{"compound": "cadmium hexacyanoruthenate(II) (Cd2Ru(CN)6)", "space_group": "P-31m", "system": "electrons", "method": "HSE06 with spin–orbit coupling", "thermopower at 900 K for a doping level of 1e+18 cm⁻³ [μV K⁻¹]": -653, "thermopower at 900 K for a doping level of 1e+19 cm⁻³ [μV K⁻¹]": -456, "thermopower at 900 K for a doping level of 1e+20 cm⁻³ [μV K⁻¹]": -269, "thermopower at 900 K for a doping level of 1e+21 cm⁻³ [μV K⁻¹]": -134}
{"compound": "BaZn2Si2O7", "space_group": "Cmcm", "system": "holes", "method": "r²SCAN with spin–orbit coupling", "thermopower at 900 K for a doping level of 1e+18 cm⁻³ [μV K⁻¹]": 763, "thermopower at 900 K for a doping level of 1e+19 cm⁻³ [μV K⁻¹]": 565, "thermopower at 900 K for a doping level of 1e+20 cm⁻³ [μV K⁻¹]": 367, "thermopower at 900 K for a doping level of 1e+21 cm⁻³ [μV K⁻¹]": 173}
{"compound": "Sc2Rh5GeB2", "space_group": "P4/mbm", "system": "holes", "method": "r²SCAN with spin–orbit coupling", "remark": "The undoped crystal's own electrons and holes change the coefficient by 10 μV/K or more up to 10²¹ per cm³ at 300 K, up to 10²¹ at 600 K and up to 10²¹ at 900 K, and the second set's often at heavier doping and lower temperature too. Those values, of which some even have their sign reversed, hang on the overlap, and on giving electrons and holes the same relaxation time. r2SCAN can close a real gap. HSE06 gives these bands no gap", "thermopower at 900 K for a doping level of 1e+18 cm⁻³ [μV K⁻¹]": -34, "thermopower at 900 K for a doping level of 1e+19 cm⁻³ [μV K⁻¹]": -34, "thermopower at 900 K for a doping level of 1e+20 cm⁻³ [μV K⁻¹]": -34, "thermopower at 900 K for a doping level of 1e+21 cm⁻³ [μV K⁻¹]": -33}
{"compound": "AgAlSeS", "space_group": "Cc", "system": "holes", "method": "HSE06 with spin–orbit coupling", "thermopower at 900 K for a doping level of 1e+18 cm⁻³ [μV K⁻¹]": 789, "thermopower at 900 K for a doping level of 1e+19 cm⁻³ [μV K⁻¹]": 591, "thermopower at 900 K for a doping level of 1e+20 cm⁻³ [μV K⁻¹]": 393, "thermopower at 900 K for a doping level of 1e+21 cm⁻³ [μV K⁻¹]": 198}